Calculated properties

Y3ThSbO5 in Imm2 was studied in r2SCAN, where its total magnetic moment per formula unit equals 0.00 μB.
Within r2SCAN, Li3NiCo4O8 in R-3m (remark: the magnetic order is undecided) is found to have a total magnetic moment per formula unit of 0.00 μB.
Within HSE06, layered perovskite BaLa2In2O7 is found to have a total magnetic moment per formula unit of 0.00 μB.
Hg2Mn6S7Se in P3m1 was studied in HSE06 (remark: not the ground state), where its total magnetic moment per formula unit equals 30.00 μB.
RbNaCuBr4 in P-1 was studied in r2SCAN+rVV10, where its total magnetic moment per formula unit equals 0.00 μB.
Within PBE, NaSiB3 in R-3m is found to have a total magnetic moment per formula unit of 0.00 μB.
Within AM05, GdAl2 in Fd-3m is found to have a total magnetic moment per formula unit of 7.35 μB.
Within r2SCAN+U, Rb2CuFeF6 in Fm-3m is found to have a total magnetic moment per formula unit of 0.00 μB.
Within r2SCAN, Nb5Ru4B in I4/mmm (remark: the magnetic order is undecided) is found to have a total magnetic moment per formula unit of 0.31 μB.
Within PBE, Y2CoAlO6 in P21/c is found to have a total magnetic moment per formula unit of 0.00 μB.
Within r2SCAN, ScCu4Au in F-43m is found to have a total magnetic moment per formula unit of 0.00 μB.
ZrTa2Se6 in C2/m was studied in r2SCAN+rVV10, where its total magnetic moment per formula unit equals 0.00 μB.
Pt3Ag2B in Cmcm was studied in r2SCAN+D4, where its total magnetic moment per formula unit equals 0.00 μB.
Li4CdO3 in Cm was studied in r2SCAN, where its total magnetic moment per formula unit equals 0.00 μB.
NbNi2As3 in P63/mmc was studied in r2SCAN+rVV10, where its total magnetic moment per formula unit equals 0.00 μB.
Within HSE06, Li2AgP in F-43m is found to have a total magnetic moment per formula unit of 0.00 μB.
Within LDA, Cr4N3 in I4/mmm (remark: doubtful; another spin order may be lower) is found to have a total magnetic moment per formula unit of 1.43 μB.
LaCoZn in P-62m was studied in r2SCAN, where its total magnetic moment per formula unit equals 0.00 μB.
Within r2SCAN+rVV10, HgCdSe2 in P-4m2 is found to have a total magnetic moment per formula unit of 0.00 μB.
Within PBEsol, MgRh6Ir in Fm-3m is found to have a total magnetic moment per formula unit of 0.00 μB.
AlHf4Se4S4 in F-43m was studied in r2SCAN+rVV10, where its total magnetic moment per formula unit equals 0.00 μB.
Within r2SCAN+rVV10, La3Ni4Si4 in I4/mmm is found to have a total magnetic moment per formula unit of 0.00 μB.
Within PBEsol, Mg3MnO4 in Pm-3m is found to have a total magnetic moment per formula unit of 0.00 μB.
FeAu4Zn3 in P4/mmm was studied in WC (remark: another spin order may be lower), where its total magnetic moment per formula unit equals 2.99 μB.